DFT results

Formula; Symmetry; Case; Functional; Result
hexagonal Ti3Nb3Ge2Si (10-10) surface; P-62m; 11.8 Å thick film; r²SCAN; electronic density of states near the Fermi level (within about 0.2 eV) 0.688 states/eV per atom
hexagonal Sn4C2AsSe; P-6m2; -; PBEsol; electronic density of states near the Fermi level (within about 0.2 eV) 0.258 states/eV per atom
cubic CaScZn4; F-43m; -; PBEsol; "electronic density of states near the Fermi level (within about 0.2 eV) 0.491 states/eV per atom; Hill shear modulus 45.10 GPa; Hill-averaged Young's modulus 111.9 GPa; C11 124.1 GPa; C12 45.91 GPa; C44 49.62 GPa"
tetragonal Sc5PSe4 (100) surface; I4/m; 12.8 Å thick film; r²SCAN; electronic density of states near the Fermi level (within about 0.2 eV) 0.571 states/eV per atom
V3C4; Immm; -; r²SCAN; electronic density of states near the Fermi level (within about 0.2 eV) 0.557 states/eV per atom
hexagonal Fe6AlGe2; P-62m; -; LDA; "electronic density of states near the Fermi level (within about 0.2 eV) 0.790 states/eV per atom; spin polarization P close to the Fermi level -47.27 %; maximum local spin moment 2.279 Bohr magnetons"
hexagonal Ti3In3Al2; P-62m; -; LDA; electronic density of states near the Fermi level (within about 0.2 eV) 0.856 states/eV per atom
A15 Nb3Sn; Pm-3n; -2% [111] uniaxial strain; r²SCAN; "electronic density of states near the Fermi level (within about 0.2 eV) 1.273 states/eV per atom; stress along the uniaxial loading direction (positive for tension) -1.102 GPa"
trigonal HfSn2Te6; P-3m1; +2% equibiaxial strain in (0001); LDA; electronic density of states near the Fermi level (within about 0.2 eV) 0.382 states/eV per atom
rhombohedral Y2GeC; R-3m; -; LDA (VWN); "electronic density of states near the Fermi level (within about 0.2 eV) 0.345 states/eV per atom; average Fermi velocity 5.227 10⁵ m/s"
MoPtPd; -; thin (110)-oriented layer, thickness t ≈ 11 Å (ordered-cell indices), Ni substitution at the outermost Pd sites; r²SCAN; electronic density of states near the Fermi level (within about 0.2 eV) 0.873 states/eV per atom
orthorhombic MnOBr; Pmmn; -; BEEF-vdW; "electronic density of states near the Fermi level (within about 0.2 eV) 0.378 states/eV per atom; spin polarization P close to the Fermi level 100 %; maximum local spin moment 3.807 Bohr magnetons"